Calculated properties

Calculations on TlPb₂InCl₈ (space group No. 10) with r²SCAN+rVV10 yield a magnitude of the In quadrupole coupling constant of 43.3 MHz and an In NQR frequency ν_NQR (highest line) of 7.21 MHz. With r2SCAN meta-GGA, we obtain for Sr₃Ca₇Pd₄ (space group No. 12) a Fermi-level DOS projected onto Sr 4d orbitals (per eV per Sr atom) of 0.55, a Fermi-level DOS projected onto Ca 3d orbitals (per eV per Ca atom) of 0.51 and a Fermi-level DOS projected onto Pd 4d orbitals (per eV per Pd atom) of 0.094. Calculations on TiMnIrSn (space group No. 216) (for T = 300 K) with r2SCAN meta-GGA yield a κ_L of 3.6 W/(m·K), a lattice thermal conductivity without isotope scattering of 3.6 W/(m·K), a lattice thermal conductivity of a polycrystal with 100 nm grains of 2.5 W/(m·K), a lattice thermal diffusivity of 1.5 mm²/s, an isochoric volumetric heat capacity of 2.48 MJ/(m³ K) and a heat-capacity-weighted anharmonic phonon linewidth as a percentage of frequency of 2.9. With r²SCAN+rVV10, we obtain for MgWO₄(010) (wolframite type) with a Rh(001) overlayer (remark: this method failed a lab check: a work of adhesion's change between two substrates) an interfacial cleavage energy of 1.00 J/m², a work of adhesion (capped at twice the metal surface energy) of 1.00 J/m² and a Young contact angle θ_Y of 132 degrees. Calculations on Ag₂GeO₃ (space group No. 19) with r2SCAN meta-GGA yield a magnetic moment of 0.00 μB/atom. Calculations on La₅AsTe₄ (space group No. 139) with r²SCAN+rVV10 yield a plasma frequency of 3.89 eV, a root mean square (RMS) electron velocity on the Fermi surface of 5.86 ×10⁵ m/s, a ρ_0 × λ of 19.8 ×10⁻¹⁶ Ω m², a min. plasma freq. of 3.09 eV, a maximum Drude plasma frequency of 4.24 eV and a product of bulk resistivity and mean free path (ρ_0λ) along the optimal axis of 16.8 ×10⁻¹⁶ Ω m². With r²SCAN with spin–orbit coupling, we obtain for Cu₂C₃S₃ (space group No. 2) (remark: The undoped crystal's own electrons and holes change the coefficient by 10 μV/K or more up to 10²¹ per cm³ at 300 K, up to 10²¹ at 600 K and up to 10²¹ at 900 K, and the second set's often at heavier doping and lower temperature too. Those values, of which some even have their sign reversed, hang on the overlap, and on giving electrons and holes the same relaxation time. r2SCAN can close a real gap. HSE06 gives these bands no gap) a Seebeck coefficient S of the undoped material at 300 K of -21 μV K⁻¹, a Seebeck coefficient S of the undoped material at 600 K of -34 μV K⁻¹ and a Seebeck coefficient S of the undoped material at 900 K of -35 μV K⁻¹. With r2SCAN meta-GGA, we obtain for Fe₅NiB₂ (space group No. 140) a mean atomic volume of 9.9 Å3/atom. Calculations on Y₂ScP₃ (space group No. 139) with r2SCAN meta-GGA yield an absorptive part of the interband relative permittivity at 3 eV of 10 and an absorptive part of the interband relative permittivity at 5 eV of 8.0. With r2SCAN meta-GGA, we obtain for GeTe₂O₆ (space group No. 15) a bulk modulus B_0 of 13 GPa. Calculations on Sr₁₀As₄O₃ (space group No. 139) with r²SCAN+rVV10 yield a λ_dip (reflectance) of 720 nm and a reflectance at the dip of 4 %. Calculations on Fe2Ni9Sn (space group P4/mmm) with DFT (PBEsol) yield a mean density of states in a window of roughly ±0.4 eV centred on E_F of 0.833 states/eV per atom, a spin polarization P close to the Fermi level of -41.48 %, a maximum local spin moment of 2.844 μ_B, a magnetocrystalline anisotropy energy (positive for an easy axis) of 0.000 meV/atom, a magnetocrystalline anisotropy energy per unit volume (positive values favor an easy axis) of -0.004 MJ/m³ and an orbital part of the moment on the most strongly magnetic element of 0.052 μ_B. Calculations on Ba₂RuN₂ (space group No. 139) with HSE06 hybrid DFT yield a theoretical lowest direct bandgap of 0.28 eV, a theoretical band gap including spin-orbit coupling of 0.27 eV and a theoretical direct gap E_g,dir with spin-orbit coupling included of 0.29 eV. Calculations on CaPtAl₉ (space group No. 194) with r2SCAN meta-GGA (remark: metallic, and in good metals electrons carry most of the heat) yield a B/G of 2.47, a longitudinal speed of sound of 5.71 km/s, a sound velocity v_T (shear mode) of 2.92 km/s, a v_m of 3.28 km/s, a θ_Debye of 369 K and a minimum lattice thermal conductivity κ_min of 0.92 W/(m·K). Calculations on InGaP2 (space group R3m) with DFT-LDA yield a mean atomic volume of 22.3 Å3/atom. Calculations on Ca₂Au₂In₃ (space group No. 12) with r2SCAN meta-GGA yield a C46 of -1.9 GPa. Calculations on Li₂SrP₂ (space group No. 139) (element: Sr) with a learned potential, harmonic, on a structure that the potential relaxed and DFT didn't yield a lowest zone-center optical phonon frequency (MLIP, imaginary shown as negative) of 137 1/cm, a maximum phonon frequency at Γ from a machine-learned interatomic potential (no NAC) of 434 1/cm, a lowest cell-doubling zone-boundary phonon frequency (MLIP, imaginary modes shown as negative) of 86 1/cm, a largest imaginary phonon frequency from a machine-learning potential (given as negative, 0 if none) of 0 1/cm, a highest phonon frequency from a machine-learned interatomic potential of 476 1/cm and an average vibrational frequency calculated with a machine-learned force field of 264 1/cm. Calculations on MgZrPt₂Zn₂ (space group No. 164) with r2SCAN meta-GGA yield a plasma frequency of 5.63 eV, a root mean square (RMS) electron velocity on the Fermi surface of 6.19 ×10⁵ m/s, a ρ_0 × λ of 10.4 ×10⁻¹⁶ Ω m², a min. plasma freq. of 4.83 eV, a maximum Drude plasma frequency of 5.98 eV and a product of bulk resistivity and mean free path (ρ_0λ) along the optimal axis of 9.68 ×10⁻¹⁶ Ω m². With r2SCAN meta-GGA, we obtain for Ag₂Zn₃ (space group No. 139) a real permittivity ε′ at 633 nm of -13 and an Im(ε) at 633 nm of 17. Calculations on LaRh₄In₆ (space group No. 121) with r2SCAN meta-GGA (remark: metallic, and in good metals electrons carry most of the heat) yield a B/G of 3.17, a longitudinal speed of sound of 4.13 km/s, a sound velocity v_T (shear mode) of 1.95 km/s, a v_m of 2.19 km/s, a θ_Debye of 234 K and a minimum lattice thermal conductivity κ_min of 0.57 W/(m·K). Calculations on the (331) facet of Ni₂ZnAl (space group No. 225) (without spin polarization) with r2SCAN meta-GGA yield a work function Φ of 4.65 eV. Calculations on CdSbS₂Br (space group No. 12) (for T = 300 K) with r²SCAN+rVV10 yield an a-axis phonon thermal conductivity κ_ph of 0.76 W/(m·K), a lattice thermal conductivity along the b axis of 1.7 W/(m·K) and a lattice thermal conductivity along [001] of 0.69 W/(m·K). With vdW-DF3-opt2, we obtain for AuAg₃ (space group No. 139) (under biaxial strain of -3% in the (001) plane) a lowest zone-center optical phonon frequency (negative if imaginary) of 88.98 1/cm. Calculations on Sr₄CuZnW₂O₁₂ (space group No. 83) with r²SCAN+U yield a Bader volume averaged over Sr sites of 15.8 Å³, a Bader volume averaged over Cu sites of 8.6 Å³, a Bader volume averaged over Zn sites of 8.4 Å³, a Bader volume averaged over W sites of 8.3 Å³ and a Bader volume averaged over O sites of 12.7 Å³.